Calculated properties

At the PET-OMAD-S (machine-learned potential) level, Ti2WAu (Ama2) shows a volume of 15.8 Å³/atom.